DFT results

When CoGeTe (P21/c) is calculated with Boltzmann transport at a constant relaxation time (r2SCAN's bands fitted to HSE06's, with spin-orbit coupling), the Seebeck coefficient at 600 K and an electron concentration of 10²¹ cm⁻³ in the constant relaxation time approximation is -128 uV/K, the hole transport effective mass at 600 K and a carrier density of 10²¹ cm⁻³ is 0.46 mₑ, the S (p-type, 10²¹ cm⁻³, 600 K, constant τ) is 84 uV/K, the n-type power factor anisotropy at 600 K (best-axis peak over worst-axis value at the same doping) is 4.3, the ratio of the maximum p-type power factor along the best axis to the worst-axis power factor at the same carrier concentration and 600 K is 4.4 and the electron complexity factor at 600 K and n = 10²¹ cm⁻³ is 6.6.